DFT results

Within HISS, Pd$_2$Sn$_3$ (P$\bar{3}$m1) is found to have a lowest optical phonon at the zone centre (negative if imaginary) of 42.26 cm⁻¹.
Within r2SCAN+rVV10, Pb2TeS (R-3m) is found to have a formation energy of -0.6 eV/atom.
Within DFT-r2SCAN, Li2Cd2O3 (C2/m) is found to have a mean Bader basin volume (Li) of 2.9 Å³, a mean Bader basin volume (Cd) of 15.9 Å³ and a mean Bader basin volume (O) of 15.0 Å³.
Within DFT-HSE06, a manganese substitutional on tungsten in Nb$_6$WRh (Pm$\bar{3}$) (site fraction 1/4) is found to have a density of states within about 0.4 eV of the Fermi level of 0.693 states/eV per atom.
Fr$_5$I$_4$Cl (Immm) was studied in r2SCAN+rVV10, where its volume equals 56 Å³/atom.
KNaCuP (P21/m) was studied in DFT-r2SCAN, where its electron density of states mass equals 0.44 m_e, its effective density of conduction states at 300 K equals 7.3e+18 per cm³, its distance to the next conduction band equals 0.79 eV, its hole mass equals 1.6 m_e, its hole density of states mass equals 2.7 m_e and its effective density of valence states at 300 K equals 1.1e+20 per cm³.
Within vdW-DF3-opt1, NiCo$_2$Si$_2$ (Pmma) is found to have a volume of 11 Å³/atom.
Within r2SCAN+rVV10, Sr$_6$P$_3$O$_2$ (I4/mmm) is found to have a states at the Fermi level of 0.51 per eV per atom.
Within r2SCAN+SOC, a two-dimensional crystal of HfZrTa$_2$Se$_8$ is found to have a density of states within about 0.4 eV of the Fermi level of 0.398 states/eV per atom.
Within DFT-r2SCAN, CuAu$_6$Al (Cmmm) is found to have a plasma frequency of 7.03 eV, a rms Fermi velocity of 10.9 ×10⁵ m/s, a resistivity times mean free path of 11.2 ×10⁻¹⁶ Ω m², a lowest plasma frequency of 6.12 eV, a highest plasma frequency of 8.21 eV and a resistivity times mean free path along best axis of 8.56 ×10⁻¹⁶ Ω m².
Within DFT-r2SCAN, the BiV$_3$O$_9$(010) surface (C222$_1$) (terminated by 2 O over 2 V) is found to have an outer atoms move out from slab middle (O) of 0.01 Å.
aluminum orthotantalate (C2/m) was studied in a search for surface states (r2SCAN) (remark: may differ on a face or cut of like energy), where its calculated reach of empty surface states into the gap equals 0.00 eV, its calculated reach of filled surface states into the gap equals 0.39 eV and its calculated part of the gap that surface states fill equals 0.39 eV.
Cs$_2$RbCd$_2$Br$_7$ (I4/mmm) was studied in r2SCAN+rVV10 shifted to the HSE06 gap, where its onset of direct absorption at 1 per μm equals 3.16 eV, its calculated onset above band gap equals 0.45 eV, its onset of direct absorption at 10 per μm equals 4.90 eV, its direct absorption at 589 nm equals 0.00 per μm and its efficiency of an ideal solar cell 0.5 μm thick by direct absorption equals 2.5 %.
Within r2SCAN+rVV10, Ca$_3$PbPo$_4$ (Pmmm) is found to have an electron mass (along b) of 0.048 m_e, an electron mass (along a) of 1.6 m_e and an electron mass (along c) of 5.8 m_e.
CsLa2RuTe2 (P-3m1) was studied in DFT-r2SCAN, where its density equals 5.70 g/cm³, its energy above competing phases equals 359 meV/atom and its cohesive energy equals 4.16 eV/atom.
Within DFT-r2SCAN, ScPtZn (Cmcm) is found to have an electrons per atom (filled shells, Sc 3d) of 1.9, a band centre from the Fermi level (filled shells, Sc 3d) of -2.36 eV, an electrons per atom (filled shells, Pt 5d) of 9.1, a band centre from the Fermi level (filled shells, Pt 5d) of -3.70 eV, an electrons per atom (filled shells, Zn 3d) of 10 and a band centre from the Fermi level (filled shells, Zn 3d) of -7.53 eV.
Within r2SCAN+rVV10, FrAgPuSe3 (Cmcm) is found to have a mean electron effective mass of 9.00 m_e.
Within r2SCAN and HSE06, SrPtIrO$_6$ (P312) is found to have a static dielectric constant of 13.
Within r2SCAN+SOC, Fe$_2$Co$_2$Ni (I4/mmm) is found to have a spin magnetisation of 2.18 T.
P4/nmm BaHBr(001) on P-3m1 BaMg2P2(0001) was studied in r2SCAN+rVV10, where its work of separation equals 0.28 J/m², its shortest distance across equals 2.85 Å and its interface dipole equals -0.10 eV.
Within r2SCAN+rVV10, SrZnSnSe$_4$ (Ama2) is found to have a volume of 28 Å³/atom.
LaHfF$_7$ (P2$_1$) was studied in DFT-r2SCAN, where its elastic constant (C44) equals 17.9 GPa, its elastic constant (C55) equals 18.0 GPa, its elastic constant (C66) equals 62.5 GPa, its elastic constant (C15) equals 5.1 GPa, its elastic constant (C25) equals 8.4 GPa and its elastic constant (C35) equals -6.9 GPa.
Sr$_3$CuTa$_2$O$_9$ (C2/m) was studied in r2SCAN+U, where its nearest neighbours (Ta–O) equals 1.90 Å, its nearest neighbours (Cu–O) equals 1.96 Å and its nearest neighbours (Sr–O) equals 2.58 Å.
Li4RhH5 (I4/mmm) was studied in DFT-r2SCAN, where its wavelength (dip in reflectance) equals 460 nm and its reflectance (dip in reflectance) equals 10 %.